Simulation summary

Crystal & Space group & Case & Theory & Remark & Result \\
\hline
ordered HgS$_{0.25}$Te$_{0.75}$ & P-4m2 & - & hybrid DFT (HSE06) & - & calculated highest occupied to lowest unoccupied eigenvalue gap 0.192 eV \\
LiF2H & R-3m & neutral F vacancy, 32-atom cell & DFT (LDA) & - & calculated highest occupied to lowest unoccupied eigenvalue gap 1.692 eV \\
Pb8Se3Te5 & P2/m & neutral Te vacancy (site 1 of 3), 32-atom cell & DFT (LDA) & - & calculated highest occupied to lowest unoccupied eigenvalue gap 0.000 eV \\
In$_{3}$PSb$_{2}$ & P3m1 & neutral missing indium atom (v$_{In}$) (site 5 of 6), 36-atom host supercell & DFT (r2SCAN) & - & calculated highest occupied to lowest unoccupied eigenvalue gap 0.000 eV \\
As$_{5}$Te$_{7}$I & P1 & neutral iodine on the tellurium site (I$_{Te}$) (site 3 of 7), 26-atom host supercell & PBEsol+D3(BJ) & doubtful: the moment doesn't fit the electron count, so bands are partly filled on this k-mesh & calculated highest occupied to lowest unoccupied eigenvalue gap 0.000 eV \\
ordered Rb$_{0.5}$Li$_{0.5}$Cl & Cmcm & neutral chlorine on the lithium site (Cl$_{Li}$), 48-atom host supercell & hybrid DFT (HSE06) & - & calculated highest occupied to lowest unoccupied eigenvalue gap 3.231 eV \\
In8P6AsSb & Amm2 & neutral Sb-on-In antisite (next to 1 As, 2 P and 1 Sb), 32-atom cell & MS0 & - & calculated highest occupied to lowest unoccupied eigenvalue gap 0.000 eV \\
tantalum ditelluride & - & substitutional niobium on the tantalum site (Nb$_{Ta}$) in a sheet, 1 out of 12 & r2SCAN+D3(BJ)-ATM & doubtful: the cells may differ in a second way, such as a distortion that only some of them made, so their differences needn't come from the stated change & calculated highest occupied to lowest unoccupied eigenvalue gap 0.127 eV \\
Zn$_{3}$SSe$_{2}$ & P3m1 & neutral missing zinc atom (v$_{Zn}$) (site 4 of 6), 36-atom host supercell & DD-PBE0 & - & calculated highest occupied to lowest unoccupied eigenvalue gap 0.000 eV \\
silicon-III & - & substitutional lead (Pb$_{Si}$), 1 out of 64 & DFT (LDA) & - & calculated highest occupied to lowest unoccupied eigenvalue gap 0.000 eV \\
BaAu$_{2}$GeTe$_{4}$ & I222 & substitutional tin on the germanium site (Sn$_{Ge}$), 1 out of 4 & hybrid DFT (HSE06) & - & calculated highest occupied to lowest unoccupied eigenvalue gap 0.478 eV \\
GaAlNP & Cm & substitutional antimony on the phosphorus site (Sb$_{P}$) (site 2 of 3), 1 out of 9 & DFT (LDA) & - & calculated highest occupied to lowest unoccupied eigenvalue gap 0.000 eV \\
GeC & P2/m & neutral C vacancy (site 2 of 2), 32-atom cell & r2SCAN50 & doubtful: the moment doesn't fit the electron count, so bands are partly filled on this k-mesh & calculated highest occupied to lowest unoccupied eigenvalue gap 0.000 eV; total spin magnetic moment of the cell 0.750 Bohr magnetons; maximum local spin moment 0.352 Bohr magnetons \\
In$_{3}$As$_{2}$Sb & P6$_{3}$mc & - & mBEEF & - & calculated highest occupied to lowest unoccupied eigenvalue gap 0.000 eV \\
silver indium diselenide & R-3m & substitutional mercury on the indium site (Hg$_{In}$), 1 out of 7 & r2SCAN+SOC & - & calculated highest occupied to lowest unoccupied eigenvalue gap 0.000 eV \\
In$_{3}$Ga$_{2}$AlN$_{6}$ (indium gallium aluminum nitride) & P2 & substitutional carbon on the nitrogen site (C$_{N}$) (next to 2 Ga and 2 In), 1 out of 12 & hybrid DFT (HSE06) & - & calculated highest occupied to lowest unoccupied eigenvalue gap 0.000 eV \\
In2Al4N5As & P3m1 & Er substituting for In (site 2 of 2), 1 in 8 & MS-PBEl & - & calculated highest occupied to lowest unoccupied eigenvalue gap 0.000 eV \\
YSc$_{3}$C$_{2}$S$_{2}$ & P3m1 & neutral carbon on the sulfur site (C$_{S}$) (next to 6 Sc), 32-atom host supercell & DFT (r2SCAN) & - & calculated highest occupied to lowest unoccupied eigenvalue gap 0.000 eV \\
CdGa$_{4}$Bi$_{4}$S (cadmium gallium bismuth sulfide) & Cm & neutral lithium at an interstitial site (Li$_{i}$), 30-atom host supercell & DFT (LDA) & - & calculated highest occupied to lowest unoccupied eigenvalue gap 0.000 eV \\
SnSb2Te4 & R-3m & - & rVV10 & - & calculated highest occupied to lowest unoccupied eigenvalue gap 0.112 eV \\